First-principles data

When the ordered MgSe0.75S0.25 (010) surface [Pmn21] (Mg2SeS-terminated, with Mg2Se2 beneath) is calculated with r2SCAN+rVV10, the outward displacement of the outermost Mg atoms relative to the slab centre is -0.50 angstrom, the outward displacement of the outermost S atoms relative to the slab centre is 0.06 angstrom and the outward displacement of the outermost Se atoms relative to the slab centre is 0.21 angstrom.